According to SevenNet-0 (machine-learned potential), rhombohedral AlO$_{6}$ScZn$_{3}$ [#160] has an elastic constant C44 of 44.73 GPa, a Poisson's ratio (Hill average) of 0.347, a longitudinal speed of sound in a polycrystal of 6.863 km/s, a transverse speed of sound in a polycrystal of 3.321 km/s and an elastic Debye temperature of 490.3 K.
At the MACE-MPA-0 (machine-learned potential) level, ZrIrRhIn [I-4m2] shows an elastic constant C44 of 102.4 GPa, a Poisson's ratio (Hill average) of 0.325, a longitudinal speed of sound in a polycrystal of 4.867 km/s, a transverse speed of sound in a polycrystal of 2.479 km/s and an elastic Debye temperature of 319.8 K.
According to MACE-MPA-0 (machine-learned potential), tetragonal Cu$_{6}$Fe$_{2}$S$_{8}$Zr [#115] (remark: not the ground state) has an elastic constant C44 of 29.88 GPa, a Poisson's ratio (Hill average) of 0.345, a longitudinal speed of sound in a polycrystal of 4.599 km/s, a transverse speed of sound in a polycrystal of 2.236 km/s and an elastic Debye temperature of 284.1 K.
At the MACE-MPA-0 (machine-learned potential) level, tetragonal MgS$_{5}$Sn$_{4}$ [#87] (remark: doubtful: the cell is unstable against strain in DFT) shows an elastic constant C44 of 2.37 GPa and a Poisson's ratio (Hill average) of 0.389.
According to PET-OMat-S (machine-learned potential), Fe7Co5Ni2 [P4/mmm] has an elastic constant C44 of 115.2 GPa and a Poisson's ratio (Hill average) of 0.361.
According to SevenNet-l3i5 (machine-learned potential), tetragonal Al$_{5}$NbPtRu$_{5}$ [#119] has an elastic constant C44 of 70.23 GPa, a Poisson's ratio (Hill average) of 0.362, a longitudinal speed of sound in a polycrystal of 5.723 km/s, a transverse speed of sound in a polycrystal of 2.659 km/s and an elastic Debye temperature of 368.4 K.
At the SevenNet-0+D3(BJ) (machine-learned potential) level, rhombohedral Ag$_{2}$MnO$_{6}$Te [#146] shows an elastic constant C44 of 3.30 GPa and a Poisson's ratio (Hill average) of 0.425.
According to MACE-MPA-0 (machine-learned potential), tetragonal ordered W$_{1.5}$Mo$_{1.5}$Ni [#99] has an elastic constant C44 of 94.22 GPa and a Poisson's ratio (Hill average) of 0.389.
According to PBEsol, cubic AuCdCuZn [#216] has an elastic constant C44 of 66.89 GPa, a Drude plasma energy (mean over directions) of 8.985 eV, a resistivity times mean free path, ρλ (mean over directions) of 8.406 10⁻¹⁶ Ω m² and a Poisson's ratio (Hill average) of 0.422.
At the MACE-MPA-0 (machine-learned potential) level, AlB2 [P6/mmm] shows an elastic constant C44 of 29.86 GPa, a Poisson's ratio (Hill average) of 0.369, a longitudinal speed of sound in a polycrystal of 10.30 km/s, a transverse speed of sound in a polycrystal of 4.696 km/s and an elastic Debye temperature of 775.3 K.
At the MACE-MPA-0 (machine-learned potential) level, hexagonal AlC$_{3}$Cr$_{2}$Zr$_{2}$ [#194] shows an elastic constant C44 of 134.0 GPa, a Poisson's ratio (Hill average) of 0.245, a longitudinal speed of sound in a polycrystal of 7.359 km/s, a transverse speed of sound in a polycrystal of 4.278 km/s and an elastic Debye temperature of 613.6 K.
According to rVV10, HfMoSe2Te2 [P-3m1] has an elastic constant C44 of 15.54 GPa and a Poisson's ratio (Hill average) of 0.224.